Calculated properties

Co5Ni (Cmmm) / HSEsol / N(E) within ~0.2 eV of EF: 0.398 states/eV per atom / near-EF spin polarization: -55.56 % / maximum local spin moment: 2.099 μB
Au1 Ge2 Zr1 (P4/nmm, #129), at the lattice parameters of ZrCuGe2 / r2SCAN+D3(BJ)+SOC / N(E) within ~0.2 eV of EF: 0.374 states/eV per atom
FeNi2 (P-62m), (10-10) surface, 11.7 Å film / r2SCAN / N(E) within ~0.2 eV of EF: 0.907 states/eV per atom / near-EF spin polarization: -68.98 % / maximum local spin moment: 3.082 μB
γ-Ni, (111)-oriented surface, 6.0 Å thick film / r2SCAN (remark: doubtful: the cells may be in different spin or electronic states, so their differences needn't come from the stated change) / N(E) within ~0.2 eV of EF: 0.968 states/eV per atom / near-EF spin polarization: -70.73 %
MgTiCuZn (F-43m), at 15 GPa / LDA / N(E) within ~0.2 eV of EF: 0.478 states/eV per atom / average Fermi velocity: 4.430 10⁵ m/s
Se2 Te4 Ti2 Zr1 (P3m1, #156) / rVV10 / N(E) within ~0.2 eV of EF: 0.713 states/eV per atom
ordered Ta2Ge0.5Si0.5 (I422, #97) / SCAN+rVV10 / N(E) within ~0.2 eV of EF: 0.550 states/eV per atom
Ni1 Sn2 (Fm-3m, #225) / rSCAN (remark: doubtful) / N(E) within ~0.2 eV of EF: 0.373 states/eV per atom / average Fermi velocity: 8.623 10⁵ m/s